[r²SCAN] La2AgZn4Si3 (space group P-4m2): Zn–Si nearest-neighbor distance = 2.43 Å, Ag–Zn nearest-neighbor distance = 2.55 Å, La–Si nearest-neighbor distance = 3.23 Å
[r²SCAN] BaAu2GaSn (space group P4/nmm): real part of the relative permittivity at 633 nm = -8.7, Im(ε) at 633 nm = 19
[GGA-PBEsol] Mn2FeAl3 (space group P4/mmm) (remark: without LO-TO splitting): highest Γ-point phonon frequency = 364 cm-1
[HSE06] 1:2 ordered perovskite Ba3CoTa2O9: maximum absolute site-projected moment within Co spheres = 2.67 μB
[r2SCAN-L] zinc-blende ZnS (space group F-43m): long-wavelength transverse optical (TO) phonon frequency = 268 cm-1; vs experimental value: zone-centre TO phonon 274 cm⁻¹ (zincblende)
[r²SCAN] Sr2CuO3 (space group Immm), evaluated at temperature T = 600 K: median mean free path (MFP) of heat-conducting phonons = 15 nm, median group velocity of heat-carrying phonons = 3.2 km s⁻¹, median τph (heat carriers) = 4.2 ps
[r2SCAN+U shifted to the HSE06 gap] CaLaFeMoO6 (space group Pc): calculated E_onset − Eg = 0.16 eV, direct absorption edge (α = 10 μm⁻¹) = 1.59 eV, α at 589 nm (direct transitions only) = 15 per μm, ideal PCE at 0.5 μm absorber thickness (direct transitions only) = 27.6 %
[r²SCAN] YNi4In (space group Cmmm): mean Bader atomic volume of yttrium = 15.1 Å³, mean Bader atomic volume of nickel = 14.1 Å³, mean Bader atomic volume of indium = 18.6 Å³
[r²SCAN] Ti2Co3Ni3 (space group Pmmm): magnetization = 0.33 T, P(EF) = -79 %
[r²SCAN] Ag2BiGaS4 (space group Pmn21): electron density-of-states effective mass = 0.89 m_e, Nc at 300 K = 2.1e+19 per cm³, splitting between the lowest and second-lowest conduction bands = 0.04 eV, effective mass (holes) = 1.0 m_e, mdh* = 1.6 m_e, valence band effective density of states Nv at 300 K = 5e+19 per cm³
[r2SCAN+rVV10 with HSE06 band edges] Mg2Sn2As3P (space group C2), H interstitial, growth conditions giving the lowest defect formation energy: formation energy E_f of the defect with charge +1 for a Fermi level at the top of the valence band = 0.60 eV, formation energy E_f of the defect with charge -1 for a Fermi level at the top of the valence band = 2.87 eV
[r2SCAN + spin-orbit coupling] Y(SeO4)F (space group C2/m), conduction-band electrons: peak thermoelectric power factor per relaxation time at 300 K for a thermopower magnitude of 100 μV/K or more = 8.4 ×10¹⁰ W/(m K² s)
[HSE06] C18H20CuN4O6 (space group P-1): high-frequency dielectric constant = 2.81, refraction index = 1.68, birefringence δ = 0.366, reflectivity below the band gap = 0.064, clamped-ion polarisability = 40.8 Å³ per formula unit
[HSE06] Cs2HgOsF6 (space group C2/m): calculated Eg (direct) = 2.30 eV
[PBEsol + spin-orbit coupling] LaAuIn (space group P-62m): intraband plasma frequency Ωp = 2.6 eV, rms Fermi velocity = 0.37 ×10⁶ m/s, logarithmic moment ωln of the Eliashberg function = 9.2 meV, Allen–Dynes root-mean-square phonon frequency ω2 = 11 meV, electron-phonon coupling constant λ times mean square phonon energy = 29 meV², phonon energy at 50% of the integrated e-ph coupling strength λ = 9.8 meV
[GGA-PBEsol] SrGa2O4 (space group Fd-3m), on the lattice of SrSc2O4: static k value = 24; vs experimental value: unstrained SrGa2O4 (P21/c): static permittivity 9.2 (ceramic, microwave frequency, sintered at 1275 C)
[HSE06] 1T-ZrS2: calculated band gap Eg = 1.7 eV; vs experimental value: band gap 1.82 eV
[r²SCAN] LaY7 (space group Fm-3m): elastic tensor component C11 = 51.6 GPa, elastic tensor component C12 = 27.4 GPa, elastic tensor component C44 = 32.6 GPa
[r²SCAN] UMn4Al8 (space group I4/mmm): density of electronic states at εF = 0.44 per eV per atom
[ensemble Monte Carlo (on r2SCAN's valleys corrected by HSE06)] LiIn2Al3S8 (space group Imm2), bands: hse06, direction: fastest, kelvin: 300, field: 100, length: 50: electron mobility parallel to the electric field (Monte Carlo) = 200 cm²/(V s)
[HSE06] BaBiBSe4 (space group C2/m): calculated Eg (direct) = 2.19 eV, calculated Eg (with SOC) = 1.62 eV, calculated direct gap Eg,dir with spin-orbit coupling included = 1.92 eV
[r²SCAN] α-quartz SiO2, migration of the C interstitial, neutral (remark: The r2SCAN search in 72 sites also met a path whose top is at only about 2.5 eV; The elastic band that sets HSE06's barrier passes through a structure 1.8 eV below both its ends): Em (3D) = 3.36 eV
[rev-vdW-DF2] CrSi2 (space group Fddd), (001) plane strained biaxially by +2%: minimum optical phonon frequency ω_min at the Γ point (imaginary modes negative) = 169.8 cm-1
[r²SCAN] germanium in gold: sensitivity of stacking-fault energy to solute concentration = -3.837 mJ/m² per at.%, stacking fault energy at zero solute concentration = 32.428 mJ/m², excess volume per solute atom = 0.752 Å³